Calculated properties

- Rb₃TlO₃ in P2₁/c, conduction electrons: HSE06+SOC Seebeck coefficient at 900 K (doping 1e+18 per cm³) -538 μV/K, Seebeck coefficient at 900 K (doping 1e+19 per cm³) -341 μV/K, Seebeck coefficient at 900 K (doping 1e+20 per cm³) -158 μV/K
- Rb₃ScF₆ in Fm3̄m, p-type carriers: HSE06+SOC (remark: The holes are so heavy that they may hop rather than move in bands, which the calculation assumes) Seebeck coefficient at 900 K (doping 1e+18 per cm³) 976 μV/K, Seebeck coefficient at 900 K (doping 1e+19 per cm³) 777 μV/K, Seebeck coefficient at 900 K (doping 1e+20 per cm³) 579 μV/K, Seebeck coefficient at 900 K (doping 1e+21 per cm³) 381 μV/K